| compound | symmetry | theory | remark | result |
|---|---|---|---|---|
| RuMn2Ba3O9 | R3m, No. 160 | DFT-r2SCAN | - | largest atomic moment 2.40 μB; magnetisation 0.00 T |
| Bi2Cu2O5 | Iba2 | r²SCAN+rVV10 | - | largest atomic moment 0.57 μB; magnetisation 0.00 T; lead of parallel spins over the best other order -76 meV per magnetic atom |
| Nb3Ru2O10 | P4_2/mnm, No. 136 | DFT-r2SCAN | the magnetic order is undecided | largest atomic moment 0.31 μB; magnetisation 0.07 T; size of the spin polarisation at Fermi level 100 %; lead of parallel spins over the best other order 3.2 meV per magnetic atom |
| Ni2MnTe3 | P21/m | r²SCAN+rVV10 | the magnetic order is undecided | largest atomic moment 3.79 μB; magnetisation 0.22 T; size of the spin polarisation at Fermi level 34 %; lead of parallel spins over the best other order 0.0 meV per magnetic atom |
| Ru7U4B6 | Im-3m, No. 229 | DFT-r2SCAN | - | largest atomic moment 0.81 μB; magnetisation 0.14 T; size of the spin polarisation at Fermi level 17 %; lead of parallel spins over the best other order 30 meV per magnetic atom |
| Sc2Mn3RhSi4 | P-4m2 | DFT-r2SCAN | - | largest atomic moment 2.95 μB; magnetisation 0.11 T; size of the spin polarisation at Fermi level 22 %; lead of parallel spins over the best other order -4 meV per magnetic atom |
| Ti4CaO8 | P-1, No. 2 | r²SCAN+U+rVV10 | - | largest atomic moment 0.64 μB; magnetisation 0.00 T; lead of parallel spins over the best other order -3 meV per magnetic atom |
| CoHg2MgTe4 | I-42m, No. 121 | r²SCAN+rVV10 | - | largest atomic moment 2.31 μB; magnetisation 0.00 T; lead of parallel spins over the best other order -28 meV per magnetic atom |
| NiMnSc6 | Pnma, No. 62 | DFT-r2SCAN | - | largest atomic moment 3.40 μB; magnetisation 0.00 T; size of the spin polarisation at Fermi level 19 %; lead of parallel spins over the best other order 20 meV per magnetic atom |
| CoSbO3 | P21/c | r²SCAN+U+rVV10 | - | largest atomic moment 2.58 μB; magnetisation 0.00 T; lead of parallel spins over the best other order -7 meV per magnetic atom |
| EuOsSi2 | P21/m | DFT-r2SCAN | - | largest atomic moment 6.66 μB; magnetisation 0.00 T; size of the spin polarisation at Fermi level 0.00 %; lead of parallel spins over the best other order -21 meV per magnetic atom |
| CaCrF5 | C2/c | r²SCAN+U | - | largest atomic moment 2.37 μB; magnetisation 0.00 T; lead of parallel spins over the best other order -2 meV per magnetic atom |